{"formula": "Ga3Te2Se", "sg": "C2/m", "xc": "PBE+D3(BJ)", "hole eff. mass (directional harmonic avg.) [m₀]": 0.318}
{"formula": "AlB2N2P", "sg": "I-4m2, No. 119", "case": "+1.2% biaxial strain in the (001) plane", "xc": "GGA-PBEsol", "hole eff. mass (directional harmonic avg.) [m₀]": 0.384, "GH [GPa]": 161.4, "Young's modulus (Voigt–Reuss–Hill average) [GPa]": 383.1, "elastic stiffness c11 [GPa]": 443.5, "elastic stiffness c12 [GPa]": 29.47}
{"formula": "3R-MoS2", "sg": "R3m, No. 160", "case": "2D form, 2 layers", "xc": "PBE+D3(BJ)", "hole eff. mass (directional harmonic avg.) [m₀]": 0.980}
{"formula": "wurtzite CdSe", "sg": "P63mc, No. 186", "case": "at 4 GPa", "xc": "rSCAN", "hole eff. mass (directional harmonic avg.) [m₀]": 0.272, "measured": "CdSe (P63mc) at ambient pressure: hole mass 0.6 m_e"}
{"formula": "AlN", "case": "+1% biaxial strain in the (0001) plane", "xc": "GGA-PBE", "hole eff. mass (directional harmonic avg.) [m₀]": 0.647, "strain energy Es [meV atom⁻¹]": 2.830, "average in-plane stress (tensile positive) [GPa]": 4.312}
{"formula": "BeZnSe2", "sg": "R3m", "case": "+1.5% biaxial strain in the (0001) plane", "xc": "r2SCAN meta-GGA", "hole eff. mass (directional harmonic avg.) [m₀]": 0.377, "strain energy Es [meV atom⁻¹]": 3.947, "average in-plane stress (tensile positive) [GPa]": 2.178}
{"formula": "Ga2Al3P3As2", "sg": "Cm, No. 8", "case": "-4.5% biaxial strain in the (100) plane", "xc": "GGA-PBE", "remark": "doubtful", "hole eff. mass (directional harmonic avg.) [m₀]": 0.250}
{"formula": "cubic Li2S", "case": "-2.4% biaxial strain in the (111) plane", "xc": "GGA-PBEsol", "hole eff. mass (directional harmonic avg.) [m₀]": 0.688, "GH [GPa]": 35.43, "Young's modulus (Voigt–Reuss–Hill average) [GPa]": 85.44, "strain energy Es [meV atom⁻¹]": 5.648, "average in-plane stress (tensile positive) [GPa]": -2.615}
{"formula": "rhombohedral perovskite LaAlO3", "case": "+2% biaxial strain in the (11-20) plane", "xc": "PBE+D3(BJ)", "hole eff. mass (directional harmonic avg.) [m₀]": 1.362}
{"formula": "α-Li3Sb", "xc": "GGA-PBE", "hole eff. mass (directional harmonic avg.) [m₀]": 0.432}
{"formula": "NaNCO", "sg": "R3m, No. 160", "xc": "MS2", "hole eff. mass (directional harmonic avg.) [m₀]": 2.352}
{"formula": "PbSi3C4", "sg": "Cm, No. 8", "xc": "GGA-PBE", "hole eff. mass (directional harmonic avg.) [m₀]": 0.618}